Calculated properties

KMnBrCl2 in P4/mmm
functional: r²SCAN+U+rVV10
average electron effective mass: 0.73 m₀

1T-SiTe2, (0001) facet, Te termination above Si
functional: r²SCAN+rVV10
cleavage energy Ecl: 19.4 meV/Å^2
mean in-plane tensile surface stress: 0.1 N/m